Computed values

## BaCu4Te3 (space group Cmcm)
r²SCAN results
calculated band gap: 0.07 eV

## Sn₂As₂Se₅ (space group P3̄m1)
HSE06 results
calculated band gap: 0.32 eV